First-principles data

DFT-HSE06 gives Cu3Se3Y (space group #148) a unit cell volume (hexagonal axes) of 845.5 Å³, a number of formula units Z of 6 and a volume per atom of 20.13 Å³.
PBEsol+D3(BJ) gives AlAs4GaMgSn (space group #82) a volume of the unit cell of 390.0 Å³ and a number of atoms in the cell of 16.
SevenNet-0 (machine-learned potential) gives AgTi (space group #221) a unit cell volume of 35.62 Å³ and a number of atoms in the cell of 2.
DFT-PBEsol predicts that Al3Cu2Mo (space group #123) has a unit cell volume of 81.90 Å³ and a number of atoms in the cell of 6.
PBE+D3(BJ) predicts that GaIn3Te4 (space group #6) has a unit cell volume of 270.0 Å³ and a number of atoms in the cell of 8.
DFT-PBEsol gives A15 trimolybdenum silicide (space group #223) a unit cell volume (Z = 2) of 114.8 Å³.
DFT-r2SCAN gives As2HoNi4 (space group #136) a volume of the conventional unit cell of 192.4 Å³ and a number of atoms in the cell of 14.
DFT-PBEsol predicts that Ir2LiLuSn2 (space group #194) has a conventional cell volume (12 atoms) of 218.3 Å³.
SevenNet-0 (machine-learned potential) gives TiO2 (space group P42/nmc) a unit cell volume (Z = 2) of 60.81 Å³ and a volume per atom of 10.14 Å³.
DFT-PBEsol predicts that barium carbonate (space group #160) has a volume of the conventional unit cell (hexagonal axes) of 221.2 Å³, a number of formula units Z of 3 and a volume per atom of 14.74 Å³.
DFT-r2SCAN gives LiY2CI2 (space group P-3m1) a volume of the unit cell (6 atoms) of 141.5 Å³ and a volume per atom of 23.58 Å³.
DFT-r2SCAN predicts that Ba3O6Sb2 (space group #2) has a unit cell volume (Z = 3) of 671.9 Å³.
SevenNet-l3i5+D3(BJ) (machine-learned potential) gives NbO14TaY6 (space group #12) a unit cell volume (44 atoms) of 587.0 Å³ and a volume per atom of 13.34 Å³.
DFT-PBEsol predicts that O5TaV (space group #11) has a cell volume of 179.6 Å³ and a number of formula units Z of 2.
r2SCAN+rVV10 predicts that indium(II) telluride (space group #12) has a unit-cell volume of 257.7 Å³, a number of formula units Z of 4 and a volume per atom of 32.21 Å³.
SevenNet-0 (machine-learned potential) predicts that NbO4Zr (space group #47) has a volume of the conventional unit cell (Z = 2) of 153.9 Å³ and a volume per atom of 12.83 Å³.
DFT-r2SCAN predicts that Tl3VO4 (space group Imm2) has a conventional cell volume of 314.6 Å³ and a number of atoms in the cell of 16.
PBE0 predicts that CoGaInO6Sc (space group #146) has a volume of the unit cell (hexagonal axes, Z = 3) of 314.4 Å³.
r2SCAN+D3 predicts that monosilane (space group #198) has a cell volume V of 279.2 Å³ and a number of atoms in the cell of 20.
rev-vdW-DF2 gives silver chromium thiophosphate (space group #13) (remark: not the ground state) a conventional cell volume of 402.4 Å³ and a number of atoms in the cell of 20.
DFT-r2SCAN predicts that AsB3O6 (space group #19) has a unit cell volume (Z = 4) of 545.6 Å³ and a volume per atom of 13.64 Å³.
DFT-r2SCAN gives PdPt (space group #166) a unit-cell volume (hexagonal axes, Z = 6) of 181.0 Å³ and a volume per atom of 15.08 Å³.
DFT-PBE gives CdSc2S4 (space group I-4) a unit cell volume of 386.1 Å³ and a number of atoms in the cell of 14.
DFT-HSE06 gives FrH2Pt (space group #63) a unit cell volume (Z = 4) of 386.3 Å³.